Formula & Space group & Functional & Result \\
\hline
TlBrF & P4/mbm, no. 127 & HSE06+D3 & cell volume (12 atoms) 320.4 Å³ \\
ordered Hf0.25Zr0.75O2 & P-4m2, no. 115 & DFT (PBE) & cell volume 138.1 Å³; number of atoms in the cell 12 \\
CsKSF6 & P312, no. 149 & r2SCAN meta-GGA & cell volume (9 atoms) 193.1 Å³ \\
KTlSeS & Ima2, no. 46 & DFT (PBEsol) & cell volume (Z = 4) 432.3 Å³ \\
Pu4BiP3 & Pm-3m, no. 221 & rVV10 & cell volume (8 atoms) 211.5 Å³ \\
zinc fluorozirconate & R-3, no. 148 & r2SCAN meta-GGA & cell volume (hexagonal axes, 24 atoms) 388.3 Å³ \\
NaAgCo2O4 & C2/m, no. 12 & DFT (PBEsol) & cell volume 157.1 Å³; number of atoms in the cell 16; volume per atom 9.821 Å³ \\
Al2Si2S3O3 & P1, no. 1 & HSE06 hybrid DFT & cell volume (10 atoms) 143.5 Å³ \\